Computed values

Formula & Symmetry & Case & Functional & Remark & Result \\
\hline
B4CrTi & P6/mmm & - & r2SCAN meta-GGA & - & mean atoms-in-molecules (AIM) charge on Ti 1.54 e; mean atoms-in-molecules (AIM) charge on Cr 1.12 e; mean atoms-in-molecules (AIM) charge on B -0.67 e \\
Pd2Au3Sn8 & P2/m & - & r2SCAN meta-GGA & - & elastic stiffness constant C11 120 GPa; elastic stiffness constant C12 71.1 GPa; elastic stiffness constant C13 50.1 GPa; elastic stiffness constant C22 81.3 GPa; elastic stiffness constant C23 67.1 GPa; elastic stiffness constant C33 137 GPa \\
AuBa2CuO4 & P4/mmm & - & SevenNet-0 (machine-learned potential) & - & elastic stiffness constant C44 15.09 GPa; Poisson's ratio (Voigt–Reuss–Hill average) 0.322; longitudinal acoustic velocity (polycrystalline average) 3.878 km s⁻¹; isotropic aggregate V_S 1.989 km s⁻¹; Debye temperature (elastic) 253.4 K \\
CaCu2S2 & P-3m1 & Ca-site Tb & r2SCAN with HSE06 band edges & further charges may be stable & N_unpaired (excluding 4f, q = +1) 0.00; N_unpaired (excluding 4f, q = 0) 1 \\
FrH2I & Pmmn & - & r2SCAN+rVV10 & - & m_e* 0.83 m0 \\
SSeTe2Zn4 & Fmm2 & - & HSE06 hybrid DFT & - & calculated electronic band gap 1.93 eV \\
C14H16N2O2S & P-1 & - & r2SCAN+rVV10 shifted to the HSE06 gap & - & direct optical absorption onset E_onset at 1 μm⁻¹ 3.85 eV; calculated E_onset − E_g 0.08 eV; direct optical absorption onset E_onset at 10 μm⁻¹ 3.86 eV; direct absorption coefficient at 589 nm 0.00 per μm; photovoltaic efficiency limit of a 0.5 μm film from direct optical transitions 0.2 % \\
Cu4Pd8Sr & I4/mmm & - & r2SCAN meta-GGA & - & unscreened plasma frequency 3.56 eV; r.m.s. Fermi speed 3.63 ×10⁵ m/s; ρ_0λ product 16.2 ×10⁻¹⁶ Ω m²; lowest free-carrier plasma energy 3.54 eV; maximum plasma energy ħω_p 3.60 eV; best-axis ρλ 14.5 ×10⁻¹⁶ Ω m² \\
AgPt2Sc4 & R-3m & - & r2SCAN meta-GGA & - & K_0 109 GPa \\
As4Ga4HgSe & R3m & Se-site N, in the growth regime where the defect forms most readily & r2SCAN+rVV10 with HSE06 band edges & - & defect formation energy ΔH_D,q (q = 0, E_F = E_V) 3.08 eV; defect formation energy ΔH_D,q (q = -1, E_F = E_V) 3.10 eV \\
Ir13Ni3 & Amm2 & - & r2SCAN meta-GGA & - & N(E_F) 1.09 per eV per atom \\
BiLaPdS5 & Pca2_1 & - & r2SCAN+rVV10 & - & volume 21.9 Å3/atom \\